According to a fit to the RPA's screening (on r2SCAN's bands), trigonal Hf(SeO3)2 (P-3, #147) has a screening parameter μ of 1.34 Å⁻¹.